tetragonal hafnium zirconium silver nitride (Hf₂ZrAgN) (P4/mmm, no. 123) | r²SCAN | volume of the conventional unit cell: 86.62 Å³ | number of atoms in the cell: 5 | volume per atom: 17.32 Å³
trigonal cobalt nickel tungsten arsenide (CoNiW₂As₄) (P-3m1, no. 164) | PBEsol | cell volume V (8 atoms): 117.9 Å³
clinopyroxene magnesium metagermanate (C2/c, no. 15) | rigid-ion Morse (force field) | cell volume: 464.3 Å³ | number of atoms in the cell: 40
Zr4TeSe (C2/m) | PBEsol | unit-cell volume: 537.3 Å³ | number of formula units Z: 4
CaSnSe2 (P4/mmm) | r2SCAN+rVV10 | unit cell volume (4 atoms): 105.5 Å³
orthorhombic niobium rhodium arsenide (Nb₃Rh₂As₂) (Pnma, no. 62) | r2SCAN+rVV10 | conventional cell volume (Z = 4): 439.9 Å³
monoclinic Cu-Al compound CuAl₆ (C2/m, no. 12) | PET-OMat-S (machine-learned potential) | unit cell volume (14 atoms): 218.3 Å³ | volume per atom: 15.59 Å³
orthorhombic Ca₂PbSe₃SnTe (Pmmm, no. 47) | r²SCAN | unit cell volume: 232.0 Å³ | number of formula units Z: 1
HfZrCB (P4/mmm) | OFR2 | cell volume (4 atoms): 53.40 Å³
tetragonal lutetium technetium silicide (LuTc₂Si₂) (I4/mmm, no. 139) | r²SCAN | unit cell volume (Z = 2): 166.4 Å³
rhombohedral Au₃NbSe₃Te (R3m, no. 160) | LDA | unit cell volume (hexagonal axes): 632.8 Å³ | number of atoms in the cell: 24
monoclinic bismuth antimonide (BiSb) (P2/c, no. 13) | PBEsol | unit-cell volume (8 atoms): 258.9 Å³
monoclinic francium cobalt selenide (FrCo₅Se₈) (C2/m, no. 12) | r²SCAN | cell volume: 547.4 Å³ | number of formula units Z: 2
cubic Pd-Co-Ag compound PdCo₄Ag (F-43m, no. 216) | EAM (force field) | volume of the unit cell (24 atoms): 312.2 Å³
tetragonal ordered Mg₀.₄Cd₀.₆S₀.₈Te₀.₂ (I-4m2, no. 119) | PBEsol | conventional cell volume: 509.5 Å³ | number of atoms in the cell: 20 | volume per atom: 25.47 Å³
tetragonal Bi₂ILaO₄ (P4/mmm, no. 123) | r2SCAN+rVV10 | conventional cell volume: 154.2 Å³ | number of formula units Z: 1 | volume per atom: 19.28 Å³
rhombohedral lithium metaniobate (R3c, no. 161) | PBE | cell volume V (hexagonal axes): 326.2 Å³ | number of atoms in the cell: 30
Ge9Si (I-4m2) | Tersoff (force field) | volume of the unit cell: 446.9 Å³ | number of atoms in the cell: 20
tetragonal Mn-Cu-Co-Sn compound MnCuCo₄Sn₂ (P4/mmm, no. 123) | r²SCAN (remark: doubtful: it relaxed to a cell whose proportions differ from the given one's by over 8%) | volume of the conventional unit cell (Z = 2): 212.5 Å³
Sc4Cu2ZnAl (R-3m) | MACE-MPA-0 (machine-learned potential) | cell volume (hexagonal axes): 437.3 Å³ | number of atoms in the cell: 24
rock-salt silver monochloride | LDA | cell volume V (Z = 4): 153.8 Å³
monoclinic silver tin iridium selenide (Ag₃₂Sn₇IrSe₃₂) (Cm, no. 8) | r2SCAN+rVV10 | unit cell volume: 3452 Å³ | number of formula units Z: 2
tetragonal silicon(IV) selenide (SiSe₂) (I-42d, no. 122) | MACE-MPA-0+D3(BJ) (machine-learned potential) | unit cell volume: 305.8 Å³ | number of atoms in the cell: 12
monoclinic Nb-W compound Nb₅W (C2/m, no. 12) | r2SCAN+D3(BJ) | volume of the unit cell (12 atoms): 207.8 Å³ | volume per atom: 17.31 Å³